* I₆SnSr₂ (C2/m), -1.5% biaxial strain in the (001) plane: HSE06+D3(BJ) atomic volume 41.1 A^3/atom
* F₄NaPu (P4/mmm): r²SCAN+U atomic volume 14.4 A^3/atom
* IrMg₄Zn (I4/mcm): r²SCAN atomic volume 19.1 A^3/atom
* AlCuSTe (Cc), +3% biaxial strain in the (001) plane: PET-OMAD-S+D3(BJ) (machine-learned potential) atomic volume 21.7 A^3/atom
* CoCuFeGeSn (Pmma): PET-OMat-S (machine-learned potential) atomic volume 14.4 A^3/atom
* N₂TaZr (Pmc2₁): r²SCAN atomic volume 13.8 A^3/atom
* RhScZn₄ (F4̄3m): mBEEF atomic volume 14.3 A^3/atom
* Pt₄SSe₉Ti (P3m1): rev-vdW-DF2 atomic volume 20.9 A^3/atom